DFT results

PET-OMat-S (machine-learned potential) run on Ge5 Sb3 in No. 221 finished: unit cell volume = 188.3 Å³, number of formula units Z = 1